Computed values

According to r2SCAN meta-GGA, Na3(H2SO4)(HSO4)3 (space group P1) has a hole mass mh at 14 degrees from [110] of 37 m_e.

According to optB86b-vdW, CrW3C2N2 (space group P-6m2, hexagonal) has a density of states within about 0.2 eV of the Fermi energy of 0.371 states/eV per atom.

At the HSE06+SOC level, hole-type charge carriers in SrGa2SiO6 (space group C2/c, monoclinic) shows a S at carrier concentration 1e+18 cm⁻³ and T = 300 K of 612 μV K⁻¹, a S at carrier concentration 1e+19 cm⁻³ and T = 300 K of 414 μV K⁻¹, a S at carrier concentration 1e+20 cm⁻³ and T = 300 K of 223 μV K⁻¹ and a S at carrier concentration 1e+21 cm⁻³ and T = 300 K of 76 μV K⁻¹.

At the r2SCAN meta-GGA level, BeTe(001) covered by CuGa2 shows an interfacial energy γ of 0.63 J m-2.

At the r²SCAN+rVV10 level, the (001) Nb7S12 surface (space group C2/m, monoclinic) (top layer 3 S, then 3 Nb) shows an outward displacement of the outermost S atoms relative to the slab centre of 0.00 angstrom.

According to vdW-DF2, Ti3TaCN (space group Amm2) has a density of states within about 0.2 eV of the Fermi energy of 0.451 states/eV per atom.

At the r2SCAN meta-GGA level, Ca2CoRu3Si4 (space group P-4m2, tetragonal) shows an average Bader charge of Ca of 1.42 e, an average Bader charge of Co of -0.41 e, an average Bader charge of Ru of -1.14 e and an average Bader charge of Si of 0.25 e.

According to r2SCAN meta-GGA, ZrNi2Zn (space group Fm-3m, cubic) has a K0 of 160 GPa.

According to r²SCAN+U, Ba3NiSb2O9 (space group P-3m1, trigonal) has a 5p-projected electron count per Ba site in the occupied bands of 5.9, a Ba 5p-band center vs. VBM (occupied states) of -10.15 eV, a 3d-projected electron count per Ni site in the occupied bands of 8.2, a Ni 3d-band center vs. VBM (occupied states) of -2.60 eV, a 5s-projected electron count per Sb site in the occupied bands of 0.7 and a Sb 5s-band center vs. VBM (occupied states) of -8.07 eV.

At the HSE06 hybrid DFT level, a S–Cl defect pair (S_O–Cl_O) in beta-gallium oxide (space group C2/m, monoclinic) (remark: Cl_O–S_O(+5) may not be converged; S_O(+4) may not be converged; the host may rearrange around S_O(+4)) shows a pairing energy (positive = bound) for Fermi level at the host's own trapped hole's level of -0.84 eV.

According to r2SCAN meta-GGA, YCoIr2Ga4 (space group R-3m) has a total magnetic moment per atom of 0.00 μB per atom.

At the r2SCAN meta-GGA level, Hf4RhZn (space group P4/mmm, tetragonal) shows a CIE L* of 78, a CIELAB red-green coordinate a* of -2, a CIELAB b* of -1 and a colour coordinate C* (CIELAB) of 2.

At the r2SCAN meta-GGA level, Cu3GaGe (space group Pmmn, orthorhombic) shows a maximum ρλ over the transport axes of 13.5 ×10⁻¹⁶ Ω m².

According to r²SCAN+rVV10, the (001) surface of VO3 (space group C2/m) (ending in O over O, from the bulk band edges) has a surface electron affinity (EA) of 7.05 eV.

At the r2SCAN meta-GGA level, HfNb2B6 (space group P6/mmm, hexagonal) shows a reflectance trough wavelength of 410 nm and a reflectivity at the dip of 38 %.

According to r²SCAN+rVV10 with HSE06 band edges, substitutional Zr on the Dy site in KDyS2 (space group R-3m, rhombohedral) (under the most favorable growth conditions for the defect) (remark: further charges may be stable) has a formation energy ΔEf with the Fermi level at the center of the bandgap of -0.61 eV.